First-principles data

1. YPtAl (space group Pnma, No. 62): r²SCAN 400–700 nm absorption cross section per volume of a sphere in water in the small-particle limit 20 μm²/μm³, 700–1350 nm absorption cross section per volume of a sphere in water in the small-particle limit 5.5 μm²/μm³
2. Heusler Au2TiIn: r²SCAN 400–700 nm absorption cross section per volume of a sphere in water in the small-particle limit 12 μm²/μm³, 700–1350 nm absorption cross section per volume of a sphere in water in the small-particle limit 5.5 μm²/μm³
3. Y2Pd2Sn (space group C2/c, No. 15): r²SCAN 400–700 nm absorption cross section per volume of a sphere in water in the small-particle limit 22 μm²/μm³, 700–1350 nm absorption cross section per volume of a sphere in water in the small-particle limit 5.0 μm²/μm³
4. LaMg2Rh2 (space group P4/mbm): r²SCAN 400–700 nm absorption cross section per volume of a sphere in water in the small-particle limit 11 μm²/μm³, 700–1350 nm absorption cross section per volume of a sphere in water in the small-particle limit 5.7 μm²/μm³
5. PdAu5Ga4 (space group C2/m, No. 12): r²SCAN 400–700 nm absorption cross section per volume of a sphere in water in the small-particle limit 18 μm²/μm³, 700–1350 nm absorption cross section per volume of a sphere in water in the small-particle limit 3.3 μm²/μm³
6. CaRh2In9 (space group P6/mmm): r²SCAN 400–700 nm absorption cross section per volume of a sphere in water in the small-particle limit 12 μm²/μm³, 700–1350 nm absorption cross section per volume of a sphere in water in the small-particle limit 2.8 μm²/μm³
7. Y6GaTe3S2 (space group C2/m, No. 12): r2SCAN+rVV10 400–700 nm absorption cross section per volume of a sphere in water in the small-particle limit 20 μm²/μm³, 700–1350 nm absorption cross section per volume of a sphere in water in the small-particle limit 11 μm²/μm³
8. NiCu2Au (space group I-4m2, No. 119): r²SCAN 400–700 nm absorption cross section per volume of a sphere in water in the small-particle limit 18 μm²/μm³, 700–1350 nm absorption cross section per volume of a sphere in water in the small-particle limit 5.0 μm²/μm³
9. BaCaCuSi3 (space group Fmmm, No. 69): r²SCAN 400–700 nm absorption cross section per volume of a sphere in water in the small-particle limit 10 μm²/μm³, 700–1350 nm absorption cross section per volume of a sphere in water in the small-particle limit 5.8 μm²/μm³
10. Ti5Fe4Cu (space group P4/mmm, No. 123): r²SCAN 400–700 nm absorption cross section per volume of a sphere in water in the small-particle limit 9.8 μm²/μm³, 700–1350 nm absorption cross section per volume of a sphere in water in the small-particle limit 5.0 μm²/μm³
11. La3Pt4 (space group R-3, No. 148): r²SCAN 400–700 nm absorption cross section per volume of a sphere in water in the small-particle limit 14 μm²/μm³, 700–1350 nm absorption cross section per volume of a sphere in water in the small-particle limit 5.0 μm²/μm³
12. Nb2Si (space group I4/mcm, No. 140): r²SCAN 400–700 nm absorption cross section per volume of a sphere in water in the small-particle limit 11 μm²/μm³, 700–1350 nm absorption cross section per volume of a sphere in water in the small-particle limit 4.7 μm²/μm³
13. Sr3Pd2Au (space group Cmmm, No. 65): r²SCAN 400–700 nm absorption cross section per volume of a sphere in water in the small-particle limit 30 μm²/μm³, 700–1350 nm absorption cross section per volume of a sphere in water in the small-particle limit 7.2 μm²/μm³
14. Y5P4S (space group I4/m, No. 87): r²SCAN 400–700 nm absorption cross section per volume of a sphere in water in the small-particle limit 10 μm²/μm³, 700–1350 nm absorption cross section per volume of a sphere in water in the small-particle limit 12 μm²/μm³
15. BaLaZn2Ge2 (space group P-3m1, No. 164): r²SCAN 400–700 nm absorption cross section per volume of a sphere in water in the small-particle limit 15 μm²/μm³, 700–1350 nm absorption cross section per volume of a sphere in water in the small-particle limit 3.3 μm²/μm³
16. Hf6RuZn5 (space group Cmmm, No. 65): r²SCAN 400–700 nm absorption cross section per volume of a sphere in water in the small-particle limit 13 μm²/μm³, 700–1350 nm absorption cross section per volume of a sphere in water in the small-particle limit 3.7 μm²/μm³
17. YPdGa (space group Pnma, No. 62): r²SCAN 400–700 nm absorption cross section per volume of a sphere in water in the small-particle limit 24 μm²/μm³, 700–1350 nm absorption cross section per volume of a sphere in water in the small-particle limit 5.6 μm²/μm³
18. CuS2F (space group C222_1, No. 20): r2SCAN+rVV10 400–700 nm absorption cross section per volume of a sphere in water in the small-particle limit 38 μm²/μm³, 700–1350 nm absorption cross section per volume of a sphere in water in the small-particle limit 6.7 μm²/μm³
19. MnAuAl (space group P6_3/mmc, No. 194): r²SCAN 400–700 nm absorption cross section per volume of a sphere in water in the small-particle limit 12 μm²/μm³, 700–1350 nm absorption cross section per volume of a sphere in water in the small-particle limit 5.2 μm²/μm³
20. V3MnFe2 (space group P4/mmm, No. 123): r²SCAN 400–700 nm absorption cross section per volume of a sphere in water in the small-particle limit 11 μm²/μm³, 700–1350 nm absorption cross section per volume of a sphere in water in the small-particle limit 6.4 μm²/μm³
21. Ba2Ga3Al6 (space group P-62m): r²SCAN 400–700 nm absorption cross section per volume of a sphere in water in the small-particle limit 9.5 μm²/μm³, 700–1350 nm absorption cross section per volume of a sphere in water in the small-particle limit 4.0 μm²/μm³
22. ordered Mg0.75Zn0.25Zr3 (space group P4/mmm, No. 123): r²SCAN 400–700 nm absorption cross section per volume of a sphere in water in the small-particle limit 15 μm²/μm³, 700–1350 nm absorption cross section per volume of a sphere in water in the small-particle limit 4.1 μm²/μm³
23. Ca2Ga5Ge (space group Cmcm, No. 63): r²SCAN 400–700 nm absorption cross section per volume of a sphere in water in the small-particle limit 10 μm²/μm³, 700–1350 nm absorption cross section per volume of a sphere in water in the small-particle limit 4.3 μm²/μm³
24. YNiPdIn (space group F-43m, No. 216): r²SCAN 400–700 nm absorption cross section per volume of a sphere in water in the small-particle limit 33 μm²/μm³, 700–1350 nm absorption cross section per volume of a sphere in water in the small-particle limit 5.9 μm²/μm³